Computed values

ferroelectric orthorhombic HfO₂, Y incorporated on the Hf sublattice next to Ta incorporated on the Hf sublattice (Y_Hf–Ta_Hf) by PBE0 (remark: some electrons of Ta_Hf–Y_Hf(-3) may be the host's own) => complex binding energy (Ta_Hf²⁻ + Y_Hf⁻ → (Ta_Hf-Y_Hf)³⁻, energy released on pairing) -0.02 eV